Calculations on Ca11ZnSb9 in Iba2, #45 with r2SCAN+rVV10 yield a conventional cell volume of 2425 Å³ and a number of formula units Z of 4.
Calculations on Ni4PdPt in F-43m, #216 with r²SCAN yield a cell volume V (Z = 4) of 289.9 Å³ and a volume per atom of 12.08 Å³.
With r²SCAN, we obtain for IrS2 (iridium disulfide) in Pnma, #62 a unit cell volume (24 atoms) of 403.9 Å³.
Calculations on Mg4PbP2Bi2 in P4/mmm, #123 with r²SCAN yield a unit cell volume (Z = 1) of 248.5 Å³ and a volume per atom of 27.61 Å³.
With GGA-PBE, we obtain for TlLuS2 in R-3m, #166 a unit cell volume (hexagonal axes, 12 atoms) of 306.1 Å³ and a volume per atom of 25.51 Å³.
Calculations on SrLuScGa2OS6 in P312, #149 with r2SCAN+rVV10 yield a unit cell volume of 273.8 Å³ and a number of atoms in the cell of 12.
Calculations on monoclinic TaNi3 with r²SCAN yield a unit cell volume (16 atoms) of 192.0 Å³.
With LDA, we obtain for In3AlN3As in Pmmm, #47 a conventional cell volume of 114.3 Å³, a number of atoms in the cell of 8 and a volume per atom of 14.29 Å³.